Bi$_4$MgP$_8$O$_{28}$ (P1, no. 1) by DFT (r2SCAN) => volume of the conventional unit cell 603.1 Å³, number of formula units Z 1
LiEuSb (Pnma) by DFT (r2SCAN) => volume of the conventional unit cell (12 atoms) 313.0 Å³, volume per atom 26.08 Å³
MnZnLi$_2$F$_6$ (R$\bar{3}$, no. 148) by r2SCAN+U => volume of the conventional unit cell (hexagonal axes) 334.5 Å³, number of atoms in the cell 30
high quartz (SiO$_2$) by DFT (r2SCAN) => volume of the conventional unit cell (9 atoms) 122.8 Å³, volume per atom 13.65 Å³
GaPd$_2$Mg$_2$ (Immm, no. 71) by DFT (r2SCAN) => volume of the conventional unit cell (Z = 2) 173.3 Å³
Sn$_2$ZrS$_6$ (R$\bar{3}$, no. 148) by vdW-DF3-opt2 => volume of the conventional unit cell (hexagonal axes) 621.7 Å³, number of formula units Z 3, volume per atom 23.02 Å³
Y$_4$La$_{15}$Ca (P4/mmm, no. 123) by DFT (r2SCAN) => volume of the conventional unit cell 764.6 Å³, number of atoms in the cell 20
calcium fluosilicate (CaSiF6) (Fm-3m) by vdW-DF-cx => volume of the conventional unit cell 499.2 Å³, number of formula units Z 4
Sr8CaAu6O12 (C2/m) by DFT (r2SCAN) => volume of the conventional unit cell 1971 Å³, number of formula units Z 4
CaTaAsO6 (Pna21) by DFT (r2SCAN) => volume of the conventional unit cell 410.4 Å³, number of atoms in the cell 36
InSc$_3$S$_6$ (C2/c, no. 15) by DFT (r2SCAN) => volume of the conventional unit cell 871.2 Å³, number of atoms in the cell 40, volume per atom 21.78 Å³
pyrite-type MnSe$_2$ by DFT (r2SCAN) => volume of the conventional unit cell 262.9 Å³, number of formula units Z 4
LaAuGe (P63mc) by DFT-LDA => volume of the conventional unit cell (6 atoms) 135.0 Å³
GaRu$_3$Ti$_2$ (P4/mmm, no. 123) by DFT (r2SCAN) => volume of the conventional unit cell 84.55 Å³, number of atoms in the cell 6
ZrSiSe$_4$ (Cmcm, no. 63) by r2SCAN+rVV10 => volume of the conventional unit cell (Z = 4) 600.0 Å³
beta-Na$_3$SbS$_4$ by hybrid DFT (HSE06) => volume of the conventional unit cell (16 atoms) 374.4 Å³
TaNb3Ge2Se2 (C2) by PET-MAD-S 1.6 (machine-learned potential) => volume of the conventional unit cell 281.2 Å³, number of formula units Z 2
Ni$_7$W$_6$ (R$\bar{3}$m, no. 166) by r2SCAN+rVV10 => volume of the conventional unit cell (hexagonal axes, Z = 3) 490.7 Å³
calcite-type AlBO3 (R-3c) by hybrid DFT (HSE06) => volume of the conventional unit cell (hexagonal axes) 236.7 Å³, number of formula units Z 6
GaMg$_2$AgS$_4$ (Pmn2$_1$, no. 31) by DFT (PBEsol) => volume of the conventional unit cell 348.2 Å³, number of atoms in the cell 16
TiS2 (R-3m) by r2SCAN+rVV10 => volume of the conventional unit cell (hexagonal axes) 190.4 Å³, number of formula units Z 3
PbSiS4 (No. 82) by PET-OMat-S (machine-learned potential) => volume of the conventional unit cell 345.6 Å³, number of atoms in the cell 12
HfTiSiGeO8 (Imm2) by DFT (PBEsol) => volume of the conventional unit cell 240.4 Å³, number of atoms in the cell 24
AlPO$_4$ (C2/m, no. 12) by DFT (r2SCAN) => volume of the conventional unit cell 465.1 Å³, number of formula units Z 8, volume per atom 9.690 Å³
BiSc$_3$SeTe$_5$ (Cm, no. 8) by r2SCAN+rVV10 => volume of the conventional unit cell 605.2 Å³, number of formula units Z 2
ZrGe$_7$ (R$\bar{3}$m, no. 166) by DFT (r2SCAN) => volume of the conventional unit cell (hexagonal axes, 24 atoms) 490.6 Å³
Cd2As2PI (C2/c) by r2SCAN+rVV10 => volume of the conventional unit cell (Z = 4) 613.2 Å³
Au3Zn (P63/mmc) by MACE-MPA-0 (machine-learned potential) => volume of the conventional unit cell (8 atoms) 137.8 Å³, volume per atom 17.23 Å³
RbGeH3 (R3m) by DFT (PBEsol) => volume of the conventional unit cell (hexagonal axes, 15 atoms) 253.9 Å³, volume per atom 16.93 Å³
Ga$_3$CrNb$_6$N$_2$ (R32, no. 155) by DFT (r2SCAN) => volume of the conventional unit cell (hexagonal axes, Z = 6) 1032 Å³
Al$_3$Ni$_2$Y (P6/mmm, no. 191) by DFT (r2SCAN) => volume of the conventional unit cell 94.02 Å³, number of formula units Z 1
PbFCl-type BaHBr by DFT (r2SCAN) => volume of the conventional unit cell 153.1 Å³, number of atoms in the cell 6, volume per atom 25.52 Å³